Calculated properties

Formula; Symmetry; Functional; Remark; Result
TeS2 (tellurium disulfide); C2, #5; HSE06 + spin-orbit coupling; -; undoped conductivity over relaxation time (900 K) 0.00018 ×10¹⁸ per Ω m s
BiZnO2F; P4mm; r2SCAN + spin-orbit coupling; -; "undoped conductivity over relaxation time (a, 900 K) 0.0026 ×10¹⁸ per Ω m s; undoped conductivity over relaxation time (c, 900 K) 0.0013 ×10¹⁸ per Ω m s"
Ba2SrIn2As4; C2/m, #12; HSE06 + spin-orbit coupling; -; "undoped conductivity over relaxation time (best conducting, 600 K) 0.010 ×10¹⁸ per Ω m s; undoped conductivity over relaxation time (best conducting, 900 K) 0.21 ×10¹⁸ per Ω m s; undoped conductivity over relaxation time (second, 600 K) 0.0058 ×10¹⁸ per Ω m s; undoped conductivity over relaxation time (second, 900 K) 0.11 ×10¹⁸ per Ω m s; undoped conductivity over relaxation time (third, 600 K) 0.0020 ×10¹⁸ per Ω m s; undoped conductivity over relaxation time (third, 900 K) 0.033 ×10¹⁸ per Ω m s"
Ba8Bi4O17; P1; HSE06 + spin-orbit coupling; -; "undoped conductivity over relaxation time (best conducting, 900 K) 0.00049 ×10¹⁸ per Ω m s; undoped conductivity over relaxation time (second, 900 K) 0.00047 ×10¹⁸ per Ω m s; undoped conductivity over relaxation time (third, 900 K) 7e-07 ×10¹⁸ per Ω m s"
OsSi2 (osmium disilicide); C2/m, #12; HSE06 + spin-orbit coupling; -; "undoped conductivity over relaxation time (300 K) 0.044 ×10¹⁸ per Ω m s; undoped conductivity over relaxation time (600 K) 1.2 ×10¹⁸ per Ω m s; undoped conductivity over relaxation time (900 K) 4.3 ×10¹⁸ per Ω m s"
Cu2HgGeTeSe3; Cm, #8; r2SCAN + spin-orbit coupling; The undoped crystal's own electrons and holes change the coefficient by 10 μV/K or more up to 10¹⁹ per cm³ at 300 K, up to 10²⁰ at 600 K and up to 10²⁰ at 900 K, and the second set's often at heavier doping and lower temperature too. Those values, of which some even have their sign reversed, hang on the overlap, and on giving electrons and holes the same relaxation time. r2SCAN can close a real gap. HSE06 gives these bands a gap of 0.38 eV; "undoped conductivity over relaxation time (300 K) 1.5 ×10¹⁸ per Ω m s; undoped conductivity over relaxation time (600 K) 3.6 ×10¹⁸ per Ω m s; undoped conductivity over relaxation time (900 K) 6.6 ×10¹⁸ per Ω m s"
K2Ag4S3; C2/m, #12; r2SCAN + spin-orbit coupling; The undoped crystal's own electrons and holes change the coefficient by 10 μV/K or more up to 10¹⁹ per cm³ at 600 K and up to 10¹⁹ at 900 K, and the second set's often at heavier doping and lower temperature too. Those values hang on the gap, and on giving electrons and holes the same relaxation time. r2SCAN usually makes a gap too narrow. HSE06 gives these bands a gap of 0.88 eV; "undoped conductivity over relaxation time (third, 300 K) 0.00047 ×10¹⁸ per Ω m s; undoped conductivity over relaxation time (third, 600 K) 0.044 ×10¹⁸ per Ω m s; undoped conductivity over relaxation time (third, 900 K) 0.23 ×10¹⁸ per Ω m s"
BiSb3Te6; Cm, #8; r2SCAN + spin-orbit coupling; The undoped crystal's own electrons and holes change the coefficient by 10 μV/K or more up to 10¹⁸ per cm³ at 300 K, up to 10¹⁹ at 600 K and up to 10²⁰ at 900 K, and the second set's often at heavier doping and lower temperature too. Those values hang on the gap, and on giving electrons and holes the same relaxation time. r2SCAN usually makes a gap too narrow. HSE06 gives these bands a gap of 0.12 eV; "undoped conductivity over relaxation time (300 K) 0.37 ×10¹⁸ per Ω m s; undoped conductivity over relaxation time (600 K) 2.9 ×10¹⁸ per Ω m s; undoped conductivity over relaxation time (900 K) 6.9 ×10¹⁸ per Ω m s"
Ba3Al2P4; C2/c, #15; r2SCAN + spin-orbit coupling; -; undoped conductivity over relaxation time (900 K) 0.0014 ×10¹⁸ per Ω m s
IrSb3; Im-3; r2SCAN + spin-orbit coupling; The undoped crystal's own electrons and holes change the coefficient by 10 μV/K or more up to 10¹⁸ per cm³ at 600 K and up to 10¹⁸ at 900 K, and the second set's often at heavier doping and lower temperature too. Those values hang on the gap, and on giving electrons and holes the same relaxation time. HSE06 gives these bands a gap of 0.70 eV; "undoped conductivity over relaxation time (300 K) 0.00054 ×10¹⁸ per Ω m s; undoped conductivity over relaxation time (600 K) 0.058 ×10¹⁸ per Ω m s; undoped conductivity over relaxation time (900 K) 0.39 ×10¹⁸ per Ω m s"
CaRhF5; C2/c, #15; r2SCAN + spin-orbit coupling; "The undoped crystal's own electrons and holes change the coefficient by 10 μV/K or more up to 10¹⁹ per cm³ at 900 K, and the second set's often at heavier doping and lower temperature too. Those values, of which some even have their sign reversed, hang on the gap, and on giving electrons and holes the same relaxation time. r2SCAN usually makes a gap too narrow. HSE06 gives these bands a gap of 3.11 eV; The holes are so heavy that they may hop rather than move in bands, which the calculation assumes"; "undoped conductivity over relaxation time (600 K) 0.00013 ×10¹⁸ per Ω m s; undoped conductivity over relaxation time (900 K) 0.012 ×10¹⁸ per Ω m s"
Ca2Bi; I4/mmm; HSE06 + spin-orbit coupling; -; "undoped conductivity over relaxation time (a, 300 K) 0.00090 ×10¹⁸ per Ω m s; undoped conductivity over relaxation time (a, 600 K) 0.19 ×10¹⁸ per Ω m s; undoped conductivity over relaxation time (a, 900 K) 1.4 ×10¹⁸ per Ω m s; undoped conductivity over relaxation time (c, 300 K) 0.00035 ×10¹⁸ per Ω m s; undoped conductivity over relaxation time (c, 600 K) 0.046 ×10¹⁸ per Ω m s; undoped conductivity over relaxation time (c, 900 K) 0.26 ×10¹⁸ per Ω m s"
BaLaCuSe3; Cmcm, #63; HSE06 + spin-orbit coupling; -; undoped conductivity over relaxation time (900 K) 4.7e-05 ×10¹⁸ per Ω m s
SrSb2; P21/m, #11; r2SCAN + spin-orbit coupling; The undoped crystal's own electrons and holes change the coefficient by 10 μV/K or more up to 10¹⁹ per cm³ at 300 K, up to 10²⁰ at 600 K and up to 10²⁰ at 900 K, and the second set's often at heavier doping and lower temperature too. Those values, of which some even have their sign reversed, hang on the gap, and on giving electrons and holes the same relaxation time. r2SCAN usually makes a gap too narrow. HSE06 gives these bands a gap of 0.07 eV; "undoped conductivity over relaxation time (third, 300 K) 0.49 ×10¹⁸ per Ω m s; undoped conductivity over relaxation time (third, 600 K) 2.3 ×10¹⁸ per Ω m s; undoped conductivity over relaxation time (third, 900 K) 5.3 ×10¹⁸ per Ω m s"
Cu2HgSnTe2S2; C2, #5; r2SCAN + spin-orbit coupling; The undoped crystal's own electrons and holes change the coefficient by 10 μV/K or more up to 10¹⁹ per cm³ at 300 K, up to 10²⁰ at 600 K and up to 10²⁰ at 900 K, and the second set's often at heavier doping and lower temperature too. Those values, of which some even have their sign reversed, hang on the gap, and on giving electrons and holes the same relaxation time. r2SCAN usually makes a gap too narrow. HSE06 gives these bands a gap of 0.51 eV; "undoped conductivity over relaxation time (300 K) 0.40 ×10¹⁸ per Ω m s; undoped conductivity over relaxation time (600 K) 1.6 ×10¹⁸ per Ω m s; undoped conductivity over relaxation time (900 K) 4.0 ×10¹⁸ per Ω m s"
CaTiS3 (calcium titanium sulfide); Pnma, #62; HSE06 + spin-orbit coupling; -; "undoped conductivity over relaxation time (a, 600 K) 0.00042 ×10¹⁸ per Ω m s; undoped conductivity over relaxation time (a, 900 K) 0.022 ×10¹⁸ per Ω m s; undoped conductivity over relaxation time (b, 600 K) 0.00067 ×10¹⁸ per Ω m s; undoped conductivity over relaxation time (b, 900 K) 0.029 ×10¹⁸ per Ω m s; undoped conductivity over relaxation time (c, 600 K) 0.00042 ×10¹⁸ per Ω m s; undoped conductivity over relaxation time (c, 900 K) 0.021 ×10¹⁸ per Ω m s"
HfTe5; Cmcm; HSE06 + spin-orbit coupling; -; "undoped conductivity over relaxation time (300 K) 0.86 ×10¹⁸ per Ω m s; undoped conductivity over relaxation time (600 K) 5.0 ×10¹⁸ per Ω m s; undoped conductivity over relaxation time (900 K) 13 ×10¹⁸ per Ω m s"
Ag2GeS3; Imm2, #44; r2SCAN + spin-orbit coupling; The undoped crystal's own electrons and holes change the coefficient by 10 μV/K or more up to 10¹⁹ per cm³ at 300 K, up to 10²⁰ at 600 K and up to 10²⁰ at 900 K, and the second set's often at heavier doping and lower temperature too. Those values, of which some even have their sign reversed, hang on the gap, and on giving electrons and holes the same relaxation time. r2SCAN usually makes a gap too narrow. HSE06 gives these bands a gap of 0.80 eV; "undoped conductivity over relaxation time (300 K) 0.094 ×10¹⁸ per Ω m s; undoped conductivity over relaxation time (600 K) 0.91 ×10¹⁸ per Ω m s; undoped conductivity over relaxation time (900 K) 2.5 ×10¹⁸ per Ω m s"
Ca3ZnON2; P4/mmm, #123; HSE06 + spin-orbit coupling; -; "undoped conductivity over relaxation time (a, 900 K) 0.0018 ×10¹⁸ per Ω m s; undoped conductivity over relaxation time (c, 900 K) 0.00020 ×10¹⁸ per Ω m s"
tetragonal thallium indium diselenide; -; r2SCAN + spin-orbit coupling; The undoped crystal's own electrons and holes change the coefficient by 10 μV/K or more up to 10¹⁸ per cm³ at 900 K, and the second set's often at heavier doping and lower temperature too. Those values hang on the gap, and on giving electrons and holes the same relaxation time. r2SCAN usually makes a gap too narrow. HSE06 gives these bands a gap of 0.89 eV; "undoped conductivity over relaxation time (600 K) 0.0028 ×10¹⁸ per Ω m s; undoped conductivity over relaxation time (900 K) 0.054 ×10¹⁸ per Ω m s"
Ag3SbSe2S2; C2, #5; r2SCAN + spin-orbit coupling; The undoped crystal's own electrons and holes change the coefficient by 10 μV/K or more up to 10¹⁸ per cm³ at 600 K and up to 10¹⁹ at 900 K, and the second set's often at heavier doping and lower temperature too. Those values, of which some even have their sign reversed, hang on the gap, and on giving electrons and holes the same relaxation time. r2SCAN usually makes a gap too narrow. HSE06 gives these bands a gap of 1.07 eV; "undoped conductivity over relaxation time (third, 300 K) 1.3e-05 ×10¹⁸ per Ω m s; undoped conductivity over relaxation time (third, 600 K) 0.010 ×10¹⁸ per Ω m s; undoped conductivity over relaxation time (third, 900 K) 0.13 ×10¹⁸ per Ω m s"
ordered W0.25Mo0.75Te0.5Se1.5; P3m1, #156; r2SCAN + spin-orbit coupling; The undoped crystal's own electrons and holes change the coefficient by 10 μV/K or more up to 10¹⁸ per cm³ at 600 K and up to 10²⁰ at 900 K, and the second set's often at heavier doping and lower temperature too. Those values, of which some even have their sign reversed, hang on the gap, and on giving electrons and holes the same relaxation time. r2SCAN usually makes a gap too narrow. HSE06 gives these bands a gap of 0.83 eV; "undoped conductivity over relaxation time (300 K) 5e-05 ×10¹⁸ per Ω m s; undoped conductivity over relaxation time (600 K) 0.034 ×10¹⁸ per Ω m s; undoped conductivity over relaxation time (900 K) 0.36 ×10¹⁸ per Ω m s"
Al2BiAs; I-42d, #122; r2SCAN + spin-orbit coupling; The undoped crystal's own electrons and holes change the coefficient by 10 μV/K or more up to 10¹⁸ per cm³ at 900 K, and the second set's often at heavier doping and lower temperature too. Those values hang on the gap, and on giving electrons and holes the same relaxation time. r2SCAN usually makes a gap too narrow. HSE06 gives these bands a gap of 1.08 eV; "undoped conductivity over relaxation time (600 K) 0.00043 ×10¹⁸ per Ω m s; undoped conductivity over relaxation time (900 K) 0.020 ×10¹⁸ per Ω m s"
SrAgBi; P63/mmc, #194; r2SCAN + spin-orbit coupling; The undoped crystal's own electrons and holes change the coefficient by 10 μV/K or more up to 10¹⁹ per cm³ at 300 K, up to 10²⁰ at 600 K and up to 10²⁰ at 900 K, and the second set's often at heavier doping and lower temperature too. Those values, of which some even have their sign reversed, hang on the overlap, and on giving electrons and holes the same relaxation time. r2SCAN can close a real gap; "undoped conductivity over relaxation time (300 K) 5.6 ×10¹⁸ per Ω m s; undoped conductivity over relaxation time (600 K) 9.9 ×10¹⁸ per Ω m s; undoped conductivity over relaxation time (900 K) 15 ×10¹⁸ per Ω m s"